Calculations on the orthorhombic ThAu(110) surface (Cmcm) (Th termination above Au) with DFT-r2SCAN yield an outer atoms move out from slab middle (Th) of -0.30 Å.

With DFT-r2SCAN, we obtain for the monoclinic CaCuP2O7(100) surface (P2_1/c) (Ca termination above O) an outer atoms move out from slab middle (Ca) of -0.38 Å.

With r2SCAN+rVV10, we obtain for the monoclinic Sr2AlGeP(100) surface (P2_1/m) (SrP termination above Sr) an outer atoms move out from slab middle (Sr) of -0.19 Å and an outer atoms move out from slab middle (P) of 0.17 Å.

Calculations on the orthorhombic Sr6Fe(CN2)2N3(010) surface (P2_12_12) (a half layer of N termination above C, N, Sr, Sr, SrN, FeN, SrN, Sr, Sr, N, C, 2 N and C) with DFT-r2SCAN yield an outer atoms move out from slab middle (N) of -0.60 Å.

With r2SCAN+rVV10, we obtain for the orthorhombic Sr3InP3(001) surface (Pnma) (Sr termination above Sr and P) an outer atoms move out from slab middle (Sr) of -0.26 Å.

With DFT-r2SCAN, we obtain for the (10-10) surface of Sc2Al (P63/mmc) (ending in half a plane of Sc over ScAl) an outer atoms move out from slab middle (Sc) of -0.34 Å.

Calculations on the tetragonal BaLa2ZnS5(101) surface (I4/mcm) (a half layer of S termination above S and La) with DFT-r2SCAN yield an outer atoms move out from slab middle (S) of -0.03 Å.

Calculations on the orthorhombic Ni3Sn2(100) surface (Pnma) (Sn termination above NiSn) with DFT-r2SCAN yield an outer atoms move out from slab middle (Sn) of -0.01 Å.

Calculations on the (120) surface of PbAl2O4 (Ama2) (ending in half a plane of O over O and Al) with DFT-r2SCAN yield an outer atoms move out from slab middle (O) of -0.12 Å.

With r2SCAN+rVV10, we obtain for the (001) surface of Ba3Al2P4 (Pnma) (ending in P over 2 Al) an outer atoms move out from slab middle (P) of -0.09 Å.

With DFT-r2SCAN, we obtain for the rhombohedral ZnSnF6(10-14) surface (R-3) (a half layer of F termination above a half layer of F and ZnSnF2) an outer atoms move out from slab middle (F) of 0.05 Å.

Calculations on the cubic SmRh3C(110) surface (Pm-3m) (a half layer of Rh termination above SmRhC) with DFT-r2SCAN yield an outer atoms move out from slab middle (Rh) of -0.23 Å.